DFT results

BaVSe4 (P-1) by DFT (r2SCAN) → conventional cell volume (Z = 6) 942.5 Å³
VAg₃O₄ (P2₁/m) by hybrid DFT (HSE06) → conventional cell volume 251.5 Å³, number of atoms in the cell 16
HgCu₂SiSe₂S₂ (Fmm2) by DFT-PBEsol → conventional cell volume 651.4 Å³, number of formula units Z 4
GaInHf₄N₂ (P6̄m2) by DFT (r2SCAN) → conventional cell volume (8 atoms) 128.4 Å³
zincblende CoN by DFT (r2SCAN) → conventional cell volume 76.80 Å³, number of formula units Z 4
Ba2Nb5O9 (P4/mmm) by DFT (r2SCAN) → conventional cell volume 213.9 Å³, number of formula units Z 1
Ni₆RuIrSi₈ (Pm) by DFT-PBEsol → conventional cell volume 197.3 Å³, number of atoms in the cell 16
Cu₃AsSe₄ (I4̄2m) by MACE-MPA-0 (machine-learned potential) → conventional cell volume (16 atoms) 355.9 Å³, volume per atom 22.24 Å³
Ni₅Sb (P6̄2m) by DFT (r2SCAN) → conventional cell volume (Z = 1) 70.98 Å³
VGe (P2₁3) by DFT-PBEsol → conventional cell volume (Z = 4) 111.6 Å³
BeCl2 (Fm-3m) by PBE+D3 → conventional cell volume (12 atoms) 211.2 Å³
Sn₄Rh₄Ca₃Sr (I4mm) by hybrid DFT (HSE06) → conventional cell volume 572.7 Å³, number of formula units Z 2
(C4H6O2)(Br2) (P21/c) by r2SCAN+D4 → conventional cell volume 407.7 Å³, number of formula units Z 2
In₃YLa₂Se₆ (C2/m) by PET-OMAD-S (machine-learned potential) → conventional cell volume 699.2 Å³, number of atoms in the cell 24
W₃Ti₂ (R3̄m) by OFR2 → conventional cell volume (hexagonal axes) 236.3 Å³, number of atoms in the cell 15, volume per atom 15.75 Å³
Sc₆Sb₅Se (C2/m) by DFT (r2SCAN) → conventional cell volume 590.4 Å³, number of formula units Z 2
Ga₄CuNi₅ (P4/mmm) by PET-OMAD-S (machine-learned potential) → conventional cell volume (10 atoms) 116.7 Å³
NbGaO₄ (I4₁md) by DFT (r2SCAN) → conventional cell volume 260.9 Å³, number of formula units Z 4
Mn₅NdSr₄O₁₅ (C2/m) by PBE+U → conventional cell volume 581.5 Å³, number of formula units Z 2
Ag₁₂NiGd (Fm3̄c) by PBE+U → conventional cell volume 2166 Å³, number of atoms in the cell 112, volume per atom 19.34 Å³
InGa2Al2P3Sb2 (C2) by hybrid DFT (HSE06) → conventional cell volume 985.3 Å³, number of atoms in the cell 40, volume per atom 24.63 Å³
Pd2Pt4Au (C2/m) by DFT (r2SCAN) → conventional cell volume (Z = 2) 216.3 Å³, volume per atom 15.45 Å³
NbAgNi4 (F-43m) by BEEF-vdW → conventional cell volume (24 atoms) 311.8 Å³
W₄VTa₃ (Cmmm) by DFT (r2SCAN) → conventional cell volume (Z = 2) 259.9 Å³